Compound & Symmetry & Case & Theory & Remark & Result \\
\hline
monoclinic ZrO2 & P21/c & Ga on Zr's site next to N on O's site & HSE06 & - & metastable charge-state transition level (-/2-) referenced to the VBM 2.07 eV; metastable charge-state transition level (-/2-) under the CBM 3.14 eV \\
monoclinic hafnium(IV) oxide & P2$_{1}$/c, no. 14 & (Ba$_{\mathrm{Hf}}$ + Sn$_{\mathrm{Hf}}$) complex & HSE06 & - & metastable charge-state transition level (2-/3-) referenced to the VBM 5.27 eV; metastable charge-state transition level (2-/3-) under the CBM 0.42 eV \\
4H-carborundum & - & (B$_{\mathrm{C}}$ + C$_{\mathrm{i}}$) complex & r²SCAN & B_C–C_i(+1) has rearranged away from the named sites & metastable charge-state transition level (+/0) referenced to the VBM 2.45 eV \\
α-aluminum(III) oxide & R-3c, no. 167 & (Ge$_{\mathrm{Al}}$ + N$_{\mathrm{O}}$) complex & PBE0 & Ge_Al–N_O(+4) may not be converged & metastable charge-state transition level (4+/3+) referenced to the VBM 0.92 eV \\
w-aluminium nitride & - & (S$_{\mathrm{N}}$ + N$_{\mathrm{i}}$) complex & HSE06 & - & metastable charge-state transition level (0/-) referenced to the VBM 5.27 eV; metastable charge-state transition level (0/-) under the CBM 0.32 eV \\
hafnium zirconate & Pc, no. 7 & (Sc$_{\mathrm{Hf}}$ + Y$_{\mathrm{Zr}}$) complex, ordered mixed crystal & HSE06 & - & metastable charge-state transition level (0/-) referenced to the VBM 1.19 eV; metastable charge-state transition level (0/-) under the CBM 4.40 eV; metastable charge-state transition level (-/2-) referenced to the VBM 0.94 eV; metastable charge-state transition level (-/2-) under the CBM 4.65 eV \\
hafnon (hafnium(IV) silicate) & - & H$_{\mathrm{i}}$ & HSE06 & - & metastable charge-state transition level (+/0) referenced to the VBM 6.10 eV; metastable charge-state transition level (+/0) under the CBM 1.14 eV; metastable charge-state transition level (0/-) referenced to the VBM 3.39 eV; metastable charge-state transition level (0/-) under the CBM 3.86 eV \\
cubic scandium sesquioxide & - & (N$_{\mathrm{O}}$ + Va$_{\mathrm{O}}$) complex & r²SCAN & N_O–v_O(+6) may not be converged & metastable charge-state transition level (6+/5+) referenced to the VBM 0.20 eV \\
red copper oxide & Pn-3m, no. 224 & (Va$_{\mathrm{O}}$ + H$_{\mathrm{i}}$) complex & HSE06 & the atom fills the vacancy & metastable charge-state transition level (+/0) referenced to the VBM 1.32 eV; metastable charge-state transition level (+/0) under the CBM 0.71 eV \\
rutile germanium(IV) oxide & - & (Si$_{\mathrm{Ge}}$ + Va$_{\mathrm{Ge}}$) complex & HSE06 & Si_Ge–v_Ge(+2) can rearrange into a lower defect; Si_Ge–v_Ge can rearrange into a lower defect & metastable charge-state transition level (2+/+) referenced to the VBM 0.35 eV; metastable charge-state transition level (2+/+) under the CBM 3.39 eV \\